First-principles data

According to r2SCAN+rVV10 with HSE06 band edges, P-4m2 Ga₂AsP(112) [zincblende (110)]/F-43m GaN(110) has a valence band offset E_v(Ga₂AsP) − E_v(GaN) of 1.48 eV and a conduction band offset E_c(Ga₂AsP) − E_c(GaN) of 0.233 eV.
According to r2SCAN, Al₃Ru (space group P6₃/mmc, No. 194) has a formation energy of -0.59 eV/atom.